{"compound": "Al3Ir", "space_group": "P6_3/mmc", "method": "PET-OMat-S (machine-learned potential)", "formation energy [eV per atom]": -0.68}
{"compound": "iron(II,III) oxide", "space_group": "I2_12_12_1", "method": "r²SCAN+U", "formation energy [eV per atom]": -1.64, "observed": "Fe3O4 (Fd-3m): formation enthalpy -1118.4 kJ/mol, or -1.6559 eV/atom"}
{"compound": "PdYAs", "space_group": "P6_3/mmc", "method": "r2SCAN", "formation energy [eV per atom]": -1.30}
{"compound": "Sn2KBr5", "space_group": "I4/mcm", "method": "HSEsol", "formation energy [eV per atom]": -1.09}
{"compound": "Al2MoTi3", "space_group": "P-3m1", "method": "PBE", "formation energy [eV per atom]": -0.38}
{"compound": "gold(I) sulfide", "space_group": "Pn-3m", "method": "r2SCAN", "formation energy [eV per atom]": -0.11}
{"compound": "Co4FeY", "space_group": "P-6m2", "method": "r2SCAN", "formation energy [eV per atom]": -0.12}
{"compound": "Ni3Ru4", "space_group": "I4/mmm", "method": "MACE-MPA-0 (machine-learned potential)", "formation energy [eV per atom]": 0.12}
{"compound": "NbNaO2", "space_group": "P6_3/mmc", "method": "LAK", "remark": "doubtful: it includes the strain energy of another functional's geometry", "formation energy [eV per atom]": -2.53}
{"compound": "Ge2ClF7", "space_group": "R3m", "method": "r²SCAN+D4", "formation energy [eV per atom]": -2.35}
{"compound": "RuThTe", "space_group": "F-43m", "method": "r2SCAN", "formation energy [eV per atom]": -0.84}
{"compound": "Ta2Na2O5F2", "space_group": "Cm", "method": "r2SCAN", "formation energy [eV per atom]": -3.04}